DFT results

formula	symmetry	method	remark	formation energy referenced to the R3 phases of Ir4Sb4TeSe3 and Co4Sb4TeSe3 [meV/atom]
rhombohedral Co3IrSb4TeSe3	R3	revPBE0	doubtful: it includes the strain energy of another functional's geometry	-1.200